Simulation summary

We ran PBEsol on orthorhombic RuPd₃Co₄ in Immm and found that its volume of the conventional unit cell (16 atoms) is 200.2 Å³ and its volume per atom is 12.51 Å³.

We ran mBEEF on trigonal Mo₃Si₅C₈ in P3m1 and found that its unit-cell volume (Z = 1) is 179.2 Å³.

When orthorhombic NiNbZr₇ in Fmm2 is calculated with r2SCAN, the unit-cell volume (36 atoms) is 750.2 Å³.

When orthorhombic SnZnPAs in Pmm2 is calculated with MACE-MPA-0 (machine-learned potential), the unit cell volume is 99.09 Å³ and the number of formula units Z is 1.

When monoclinic Si₂Te₃ (silicon telluride) in C2/c is calculated with rev-vdW-DF2, the conventional cell volume (Z = 4) is 641.0 Å³ and the volume per atom is 32.05 Å³.

When tetragonal Sc₂C (discandium carbide) in I4₁/amd is calculated with r2SCAN, the unit cell volume (12 atoms) is 208.8 Å³ and the volume per atom is 17.40 Å³.

We ran PET-MAD-S 1.6 (machine-learned potential) on SnGeTe2 in Pm and found that its volume of the unit cell is 124.7 Å³, its number of atoms in the cell is 4 and its volume per atom is 31.17 Å³.

When cubic CuNi in Pm3̄m is calculated with PBE, the volume of the conventional unit cell (Z = 1) is 22.89 Å³.

When cubic IrPS in P2₁3 is calculated with HSE03, the unit cell volume (Z = 4) is 179.6 Å³ and the volume per atom is 14.97 Å³.

When tetragonal LuLaO₂Te in I4mm is calculated with SevenNet-l3i5 (machine-learned potential), the unit cell volume is 204.4 Å³, the number of atoms in the cell is 10 and the volume per atom is 20.44 Å³.

We ran r2SCAN on rhombohedral HfPbF₆ in R3̄m and found that its cell volume V (hexagonal axes, Z = 3) is 344.4 Å³.

When Mn2Co3Ni3 in Pmm2 is calculated with PET-OMat-S (machine-learned potential), the unit cell volume is 89.00 Å³ and the number of formula units Z is 1.

We ran r2SCAN+D3(BJ) on trigonal ZrV₄S₅Se₅ in P3m1 and found that its unit cell volume (Z = 1) is 297.7 Å³.

We ran MACE-MPA-0 (machine-learned potential) on monoclinic NbW₂TiC₂ in Pm and found that its cell volume V is 77.14 Å³, its number of atoms in the cell is 6 and its volume per atom is 12.86 Å³.

We ran HSE06 on wurtzite AlSb in P63mc and found that its cell volume (Z = 2) is 117.5 Å³.

When rhombohedral Mo₄P₃Te₂ in R3m is calculated with r2SCAN+D4, the cell volume (hexagonal axes, Z = 3) is 480.9 Å³ and the volume per atom is 17.81 Å³.

When tetragonal Al₄Co₃Ag in P4/mmm is calculated with PBEsol, the unit cell volume is 99.37 Å³ and the number of atoms in the cell is 8.

We ran r2SCAN+U on monoclinic FeCoLi₃O₅ in C2 and found that its unit cell volume is 330.8 Å³ and its number of atoms in the cell is 40.

We ran r2SCAN+U on CoSiAs2O6 in Ima2 and found that its conventional cell volume (40 atoms) is 629.2 Å³ and its volume per atom is 15.73 Å³.

When half-Heusler SnIrMn is calculated with MS2, the volume of the conventional unit cell is 229.0 Å³, the number of atoms in the cell is 12 and the volume per atom is 19.08 Å³.

We ran r2SCAN on NaLiO2 in Cm and found that its unit cell volume is 80.84 Å³ and its number of formula units Z is 2.

We ran PET-OMat-S (machine-learned potential) on BaFe3O4 in Cmmm (remark: doubtful: it relaxed to a cell whose proportions differ from the given one's by over 8%) and found that its cell volume (Z = 2) is 261.1 Å³.

When hexagonal MgHf₄N₂O in P6̄m2 is calculated with MS0, the unit cell volume is 114.0 Å³ and the number of formula units Z is 1.

We ran r2SCAN on orthorhombic Ta₂ZrNbSi₂ in Fmm2 and found that its unit cell volume is 402.9 Å³ and its number of formula units Z is 4.